Simulation summary

α-lithium praseodymium tungstate / DFT (r2SCAN) / unit cell volume 315.1 Å³ / number of atoms in the cell 24 / volume per atom 13.13 Å³